DFT results

CoPt on amorphous SiO2 was studied in r²SCAN (remark: a learned potential made the glass), where its effective work function equals 4.82 eV, its work function of the separated electrode equals 4.99 eV and its unrelaxed work of separation equals 0.586 J/m².
Within r²SCAN, Ir3Mo on amorphous HfO2 (remark: a learned potential made the glass; this method failed a lab check: effective work function on HfO₂) is found to have an effective work function of 4.594 eV.
In3Ni on amorphous Al2O3 was studied in r²SCAN (remark: a learned potential made the glass; this method failed a lab check: effective work function on HfO₂), where its effective work function equals 4.025 eV.
NbTi on amorphous ZrO2 was studied in r²SCAN (remark: a learned potential made the glass; this method failed a lab check: effective work function on HfO₂), where its effective work function equals 3.877 eV.
crystalline Al3W on amorphous Al2O3, interfacial oxygen 2 nm⁻² was studied in r²SCAN (remark: a learned potential made the glass; this method failed its lab check), where its effective work function equals 3.974 eV.
Within r²SCAN, Cd3Rh on amorphous ZrO2 (remark: a learned potential made the glass; this method failed a lab check: effective work function on HfO₂) is found to have an effective work function of 3.873 eV.
Within r²SCAN, crystalline Cd3Al on amorphous Al2O3 (remark: a learned potential made the glass; this method failed its lab check) is found to have an effective work function of 3.582 eV.
crystalline MoC on amorphous ZrO2, interfacial oxygen 2 nm⁻² was studied in r²SCAN (remark: a learned potential made the glass; this method failed its lab check), where its effective work function equals 4.152 eV.
crystalline ReZr on amorphous ZrO2, interfacial oxygen 2 nm⁻² was studied in r²SCAN (remark: a learned potential made the glass; this method failed its lab check), where its effective work function equals 3.523 eV.
Within r²SCAN, Sr3Cd on amorphous Al2O3 (remark: a learned potential made the glass; this method failed a lab check: effective work function on HfO₂) is found to have an effective work function of 3.213 eV.
Within r²SCAN, crystalline W on amorphous ZrO2 (remark: a learned potential made the glass; this method failed its lab check) is found to have an effective work function of 3.968 eV.
Ta3Ca on amorphous ZrO2 was studied in r²SCAN (remark: a learned potential made the glass; this method failed a lab check: effective work function on HfO₂), where its effective work function equals 3.590 eV.